NaYTe$_2$ [R-3m] | DFT-PBE | bulk modulus B: 29 GPa
AcScO$_3$ [Pnma] | hybrid DFT (HSE06) | computed band-gap energy: 5.8 eV
ZrCrGe [Pnma] | DFT-PBE | magnetization M: 0.0 μB per atom
fluorite-type CoSi2 [Fm-3m], at 2 GPa | DFT (r2SCAN) | resistivity ρ at 300 K: 9 μΩ·cm [experiment: CoSi2 (Fm-3m) at ambient pressure: resistivity 15 μΩ cm (single crystal, 298 K, high residual resistivity from defects)]
EuGa2 [Fd-3m] | DFT-PBE | mass density: 7.51 g/cm³ | energy relative to the most stable decomposition products: 57 meV per atom | E$_{coh}$: 2.91 eV atom⁻¹ | DOS at the Fermi level: 0.84 per eV per atom
HfTiN$_2$Cl$_2$ [P2$_1$/m] | r2SCAN+rVV10 | mass density: 5.66 g/cm³ | energy relative to the most stable decomposition products: 19 meV per atom | E$_{coh}$: 5.99 eV atom⁻¹
Cu Σ5(100) twist with Nb and Zr | VASP (PBEsol) | work of separation per unit area: 3.24 J/m² | embrittlement potency: -0.635 eV per solute | excess volume per GB area ΔV/A: 1.36 angstrom
ScSn$_2$NbO$_6$ [P-31c] | r2SCAN+rVV10 | magnetization M: 0.0 μB per atom
GaAlP$_2$ [R3m] | DFT-PBEsol (remark: without LO-TO splitting) | top zone-centre optical mode: 439 cm^-1
TcAgP$_4$ [C2/m] | DFT (r2SCAN) | volume per atom: 17 Å3/atom
LaNi$_2$BiAs [P4/nmm] | DFT (r2SCAN) | mass density: 9.17 g/cm³ | energy relative to the most stable decomposition products: 62 meV per atom | E$_{coh}$: 4.35 eV atom⁻¹ | DOS at the Fermi level: 0.39 per eV per atom
Ca3Al2Si3O12 [Ia-3d] | HSE06+D3 | formation enthalpy: -3.3 eV atom⁻¹ [experiment: formation enthalpy -6624.9 kJ/mol (grossularite, 298.15 K)]
ZnGa2ZrN4 [P3m1] | hybrid DFT (HSE06) | volume per atom: 12 Å3/atom
Cd$_3$O(OH)$_4$ [P-3m1] | r2SCAN+D3 | mass density: 5.58 g/cm³ | energy relative to the most stable decomposition products: 23 meV per atom
TaNbCN [P3m1] | r2SCAN+D3(BJ) | basal-plane resistivity scaling figure of merit (ρ$_{0λ}$): 13.09 10⁻¹⁶ Ω m² | c-axis resistivity scaling figure of merit (ρ$_{0λ}$): 9.014 10⁻¹⁶ Ω m²
CsPd$_3$TlPb$_4$ [Pmmm] | DFT (r2SCAN) | formation enthalpy: -0.1 eV atom⁻¹